First-principles data

Na2NiTe2 in Cmc21, gap: own, wavelength: 2000, thickness: 500 by r2SCAN -> calculated energy of the absorption threshold above the fundamental gap 0.43 eV, calculated E_P at the smallest direct gap 0.10 eV, polarization anisotropy of the absorption onset 0.07 eV, α(2000 nm) 0.00 per μm, photovoltaic efficiency limit for an absorber thickness of 500 nm 13.4 %